Computed values

At the r²SCAN level, NiPdCuSn (space group I-4m2) shows a quadrupole coupling size (Pd) of 61.7 MHz, a highest NQR line (Pd) of 18.5 MHz, a field gradient Vzz (Cu) of -3.10 ×10²¹ V/m², a field gradient's asymmetry (Cu) of 0.00, a quadrupole coupling size (Cu) of 16.5 MHz and a highest NQR line (Cu) of 8.23 MHz.

At the r²SCAN level, NbCuGe2 (space group P4/nmm) shows a quadrupole coupling size (Cu) of 11.3 MHz and a highest NQR line (Cu) of 5.63 MHz.

According to r²SCAN, HfCu4Zn4 (space group I4/mmm) has a quadrupole coupling size (Cu) of 11.4 MHz, a highest NQR line (Cu) of 5.81 MHz, a field gradient Vzz (Zn) of 2.04 ×10²¹ V/m², a field gradient's asymmetry (Zn) of 0.84, a quadrupole coupling size (Zn) of 6.03 MHz and a highest NQR line (Zn) of 1.64 MHz.

At the r²SCAN level, Ru2GaB2 (space group I4/mmm) shows a quadrupole coupling size (Ga) of 1.17 MHz, a highest NQR line (Ga) of 0.583 MHz, a field gradient Vzz (B) of -1.15 ×10²¹ V/m², a field gradient's asymmetry (B) of 0.00, a quadrupole coupling size (B) of 1.13 MHz and a highest NQR line (B) of 0.563 MHz.

At the r2SCAN+rVV10 level, Tl6MgI2Br6 (space group Fm-3m) shows a quadrupole coupling size (Br) of 34.2 MHz and a highest NQR line (Br) of 17.1 MHz.

At the r²SCAN level, Hf3Pt3As4 (space group I-43d) shows a quadrupole coupling size (As) of 91.5 MHz and a highest NQR line (As) of 45.7 MHz.

According to r²SCAN, Zr2Ti2BiAs (space group I4mm) has a quadrupole coupling size (Bi) of 131 MHz, a highest NQR line (Bi) of 21.9 MHz, a field gradient Vzz (As) of -1.47 ×10²¹ V/m², a field gradient's asymmetry (As) of 0.20, a quadrupole coupling size (As) of 11.1 MHz and a highest NQR line (As) of 5.57 MHz.